Within r2SCAN+U+rVV10, CrZnKCl<sub>6</sub> (#163) is found to have an average volume per atom of 25 Å³ per atom.
SiSe<sub>3</sub> (#11) was studied in rev-vdW-DF2, where its formation energy equals -0.1 eV atom⁻¹.
Fe<sub>3</sub>Cr<sub>2</sub>SbP<sub>6</sub>O<sub>24</sub> (#1) was studied in r2SCAN+U, where its absolute local spin moment on Fe including SOC equals 4.00 μB, its absolute local spin moment on Cr including SOC equals 3.21 μB and its total spin magnetization with SOC equals 5.00 μB per formula unit.
BaCdO2 (P3121) was studied in optPBE-vdW, where its CBM effective mass equals 0.42 m_e.
BeMgSe<sub>2</sub> (#8) (absolute temperature 300 K) was studied in r²SCAN, where its a-axis lattice thermal conductivity of a single 100 nm grain equals 7.5 W m⁻¹ K⁻¹, its lattice contribution to the thermal conductivity along b within one grain of size 100 nm equals 12 W m⁻¹ K⁻¹ and its c-axis lattice thermal conductivity of a single 100 nm grain equals 7.8 W m⁻¹ K⁻¹.
Within GGA-PBEsol, Sn<sub>2</sub>Ti<sub>6</sub>O (#164) is found to have a softest optical mode frequency at q = 0 (negative if unstable) of 99.08 cm^-1.
Cs2HgPb (Cmcm) was studied in r²SCAN, where its mean atoms-in-molecules (AIM) basin volume for Cs equals 46.3 Å3, its mean atoms-in-molecules (AIM) basin volume for Hg equals 43.6 Å3 and its mean atoms-in-molecules (AIM) basin volume for Pb equals 56.1 Å3.
Within MACE-MPA-0 (machine-learned potential), chalcopyrite AlCuS<sub>2</sub> (#122) (+2% isotropic strain within the (110) plane) is found to have a strain energy per atom of 6.546 meV per atom and an average in-plane normal stress (+ tensile, − compressive) of 2.758 GPa.